Task: estimate the r2SCAN result for rhombohedral Bi₂SeS₂ in R3̄m, no. 166 (temperature: 900, carriers: holes, doping: 19).
Answer: μh (AMSET, 900 K, second-best axis) 4 cm²/(V s), fraction of hole scattering due to polar phonons in the pure crystal at 900 K 86 %, Fröhlich scattering rate for holes in the pristine material at 900 K 425.4 per ps, AMSET-calculated mobility at 900 K for a hole concentration of 10¹⁹ cm⁻³ 3 cm²/(V s), AMSET electrical conductivity at 900 K for a hole concentration of 10¹⁹ cm⁻³ 22 S/cm and peak thermoelectric power factor (PF) for holes along the most favorable axis calculated with AMSET at 900 K 16.9 μW/(cm K²)